According to DFT-r2SCAN, GaReO5 (I-4) has a conventional cell volume (56 atoms) of 751.5 Å³.
According to DFT-r2SCAN, FeAl(PO4)2 (#5) has a conventional cell volume of 361.9 Å³ and a number of formula units Z of 2.
According to DFT-HSE06, ZnAl3TiN5 (P3m1) has a cell volume (10 atoms) of 104.5 Å³.
At the DFT-r2SCAN level, SiF3 (Fm-3m) shows a unit cell volume of 470.7 Å³ and a number of atoms in the cell of 32.
According to PET-OMAD-S (machine-learned potential), LaGa2Si2 (#164) has a cell volume (Z = 1) of 105.1 Å³.
According to DFT-r2SCAN, Ca3Y2GeS4 (#12) has a unit cell volume (40 atoms) of 933.6 Å³ and a volume per atom of 23.34 Å³.
At the EAM (force field) level, hcp Cu (P63/mmc) shows a cell volume (2 atoms) of 23.55 Å³.
According to PET-OMAD-S (machine-learned potential), full-Heusler TiRu2Ge has a volume of the conventional unit cell of 216.8 Å³ and a number of formula units Z of 4.
At the DFT-r2SCAN level, half-Heusler ZrNiSn (F-43m) shows a unit-cell volume (Z = 4) of 228.7 Å³.
At the DFT-PBE level, A15 V3Sn (#223) shows a unit-cell volume (8 atoms) of 122.5 Å³.
At the mBEEF level, Mo3Zn (#223) shows a conventional cell volume of 118.0 Å³, a number of formula units Z of 2 and a volume per atom of 14.75 Å³.
According to DFT-r2SCAN, FeGeAsO (#26) has a unit cell volume of 142.9 Å³ and a number of formula units Z of 2.
At the rMS-RPBEl level, magnesium germanium diphosphide (#122) shows a unit cell volume of 360.0 Å³ and a number of formula units Z of 4.
At the DFT-PBE level, 2H-silver aluminum oxide shows a cell volume (8 atoms) of 91.98 Å³ and a volume per atom of 11.50 Å³.
At the DFT-r2SCAN level, MgCaO2 (#166) shows a volume of the unit cell (hexagonal axes, Z = 3) of 137.8 Å³.
According to DFT-HSE06, NaCd2InS4 (#8) has a unit cell volume (Z = 2) of 417.3 Å³.
According to MACE-MPA-0 (machine-learned potential), HfSiN2O (#4) has a unit cell volume of 156.0 Å³ and a number of formula units Z of 2.
At the GFN1-xTB (tight binding) level, PbSi5C6 (P3m1) shows a cell volume V of 146.0 Å³, a number of formula units Z of 1 and a volume per atom of 12.17 Å³.
According to DFT (LDA), Pt (Fm-3m) has a conventional cell volume (4 atoms) of 58.81 Å³.
At the r²SCAN+rVV10 level, C8H7Co2O6P (Cc) shows a volume of the unit cell (96 atoms) of 919.7 Å³ and a volume per atom of 9.580 Å³.
At the r²SCAN+rVV10 level, Na3ErSb2Te6 (#12) shows a volume of the unit cell of 743.5 Å³ and a number of formula units Z of 2.
At the PET-MAD-S 1.6 (machine-learned potential) level, YScSn2 (#6) shows a cell volume (Z = 1) of 103.5 Å³.
At the r²SCAN+rVV10 level, tin hexaselenohypodiphosphate (#14) shows a unit cell volume (Z = 2) of 516.8 Å³ and a volume per atom of 25.84 Å³.
At the DFT-r2SCAN level, Li2Cu7Ga3 (#139) shows a unit-cell volume (24 atoms) of 294.0 Å³ and a volume per atom of 12.25 Å³.